Simulation summary

formula; space group; method; result
PdAu3Bi4; Pmm2; r²SCAN; "average Bader charge of Pd -0.41 e; average Bader charge of Au -0.58 e; average Bader charge of Bi 0.54 e"
monoclinic Fr2Au2S3; C2/c, No. 15; r2SCAN+rVV10; "average Bader charge of Fr 0.82 e; average Bader charge of Au -0.02 e; average Bader charge of S -0.53 e"
orthorhombic Y4CS3; Cmmm, No. 65; r²SCAN; "average Bader charge of Y 1.79 e; average Bader charge of C -2.38 e; average Bader charge of S -1.60 e"
Ag6AuIn; P4/mmm; r²SCAN; "average Bader charge of Ag -0.01 e; average Bader charge of Au -0.38 e; average Bader charge of In 0.46 e"
Bi3GeS6; Cmc21; r2SCAN+rVV10; "average Bader charge of Bi 1.32 e; average Bader charge of Ge 1.33 e; average Bader charge of S -0.88 e"
6R-tantalum(IV) sulfide; -; r2SCAN+rVV10; "average Bader charge of Ta 1.91 e; average Bader charge of S -0.95 e"
trigonal ytterbium oxyselenide; P-3m1, No. 164; r²SCAN; "average Bader charge of Yb 2.00 e; average Bader charge of O -1.40 e; average Bader charge of Se -1.20 e"
tetragonal Ba2IrInN; P4/mmm, No. 123; r2SCAN+rVV10; "average Bader charge of Ba 1.18 e; average Bader charge of Ir -0.27 e; average Bader charge of In -0.84 e; average Bader charge of N -1.24 e"
CaYAg2; P4/mmm; r²SCAN; "average Bader charge of Ca 1.33 e; average Bader charge of Y 1.57 e; average Bader charge of Ag -1.45 e"
orthorhombic TlP4N7; Pmn2_1, No. 31; r²SCAN; "average Bader charge of Tl 0.77 e; average Bader charge of P 3.63 e; average Bader charge of N -2.19 e"
monoclinic Ti9Te16; P2/m, No. 10; r2SCAN+rVV10; "average Bader charge of Ti 1.45 e; average Bader charge of Te -0.81 e"
monoclinic Ag4SF2; P2_1/m, No. 11; r²SCAN; "average Bader charge of Ag 0.54 e; average Bader charge of S -0.68 e; average Bader charge of F -0.74 e"
Zr4CoN2; Cmcm; r²SCAN; "average Bader charge of Zr 1.49 e; average Bader charge of Co -2.08 e; average Bader charge of N -1.95 e"
cubic ScMgIr2; Fm-3m, No. 225; r²SCAN; "average Bader charge of Sc 1.62 e; average Bader charge of Mg 1.62 e; average Bader charge of Ir -1.62 e"
rhombohedral TlSn(SO4)2; R-3, No. 148; r²SCAN; "average Bader charge of Tl 0.89 e; average Bader charge of Sn 2.16 e; average Bader charge of S 4.05 e; average Bader charge of O -1.39 e"
trigonal Rb3AgPu2O9; P-3m1, No. 164; r2SCAN+U; "average Bader charge of Rb 0.87 e; average Bader charge of Ag 0.86 e; average Bader charge of Pu 2.70 e; average Bader charge of O -0.98 e"